Calculated properties

Calculations on cubic HfFePtAl (space group #216) with DFT (LDA) (remark: other calculations of this phase find no net moment) yield a total spin moment per formula unit of 0.96 μB.